{"formula": "Lu3Ni5O12 (lutetium nickel oxide)", "sg": "Ia-3d", "xc": "r²SCAN+U", "electron effective mass [m_e]": 7.20}
{"formula": "KPb2PuBr8 (potassium lead plutonium bromide)", "sg": "P2/m", "xc": "r²SCAN+rVV10", "electron effective mass [m_e]": 6.00}
{"formula": "K2CaCd2O4 (potassium calcium cadmium oxide)", "sg": "C2/m", "xc": "r2SCAN", "electron effective mass [m_e]": 0.52}
{"formula": "Rb4La3CeS8 (rubidium lanthanum cerium sulfide)", "sg": "R-3m", "xc": "r²SCAN+rVV10", "electron effective mass [m_e]": 1.30}
{"formula": "C8H24Br2N4", "sg": "P21/c", "xc": "r²SCAN+rVV10", "electron effective mass [m_e]": 1.20}
{"formula": "Mg2ZnS3", "sg": "Cc", "xc": "HSE06 with spin-orbit coupling where it matters, over all directions", "electron effective mass [m_e]": 0.26}
{"formula": "Ge2Bi2Se5", "case": "sheet", "xc": "TPSS", "electron effective mass [m_e]": 0.12}
{"formula": "Tl2PbPo2", "sg": "R-3m", "xc": "r²SCAN+rVV10", "electron effective mass [m_e]": 0.17}
{"formula": "InAl5P2Sb4", "sg": "Cm", "xc": "r2SCAN", "electron effective mass [m_e]": 0.17}
{"formula": "Cs2CaCd2Te4 (cesium calcium cadmium telluride)", "sg": "C2/m", "xc": "LDA", "electron effective mass [m_e]": 0.18}
{"formula": "TlSiS3", "sg": "P-31m", "xc": "SOGGA", "electron effective mass [m_e]": 0.18}
{"formula": "Rb2UTaS6 (rubidium uranium tantalum sulfide)", "sg": "R-3m", "xc": "r²SCAN+rVV10", "electron effective mass [m_e]": 7.20}
{"formula": "C9H14Cl3HgN", "sg": "Ama2", "xc": "r²SCAN+rVV10", "electron effective mass [m_e]": 1.80}
{"formula": "Sr6Si2NBr", "sg": "Fm-3m", "xc": "r²SCAN+rVV10", "electron effective mass [m_e]": 0.18}
{"formula": "CrAsO4", "sg": "Cmcm", "xc": "r²SCAN+U", "electron effective mass [m_e]": 1.00}
{"formula": "RbBe4(BO3)3", "sg": "Pnma", "xc": "r2SCAN", "electron effective mass [m_e]": 0.58}
{"formula": "orthorhombic Cu8GeS6", "xc": "r2SCAN", "electron effective mass [m_e]": 0.31}
{"formula": "Au3NbSeTe3", "sg": "R3m", "xc": "HSE06", "remark": "doubtful", "electron effective mass [m_e]": 1.05}
{"formula": "Ca2CdZn2Te5 (calcium cadmium zinc telluride)", "sg": "I-4m2", "xc": "HSEsol", "electron effective mass [m_e]": 0.17}
{"formula": "beta-Lu2Si2O7", "case": "under +3.38% shear between [001] and [010]", "xc": "r²SCAN+rVV10+SOC", "electron effective mass [m_e]": 0.48}
{"formula": "CTe2", "sg": "Pbcn", "xc": "HSE06+D3", "remark": "doubtful", "electron effective mass [m_e]": 0.74}
{"formula": "NiV2O6 (nickel vanadium oxide)", "sg": "C2/m", "xc": "r²SCAN+U", "electron effective mass [m_e]": 5.00}
{"formula": "Ag3HfF9", "sg": "Cc", "xc": "r2SCAN", "electron effective mass [m_e]": 24.00}
{"formula": "Ag2Bi2ZrO4Se2", "sg": "I4/mmm", "case": "(001) biaxial strain, ε = +1.5%", "xc": "PBEsol", "electron effective mass [m_e]": 0.21}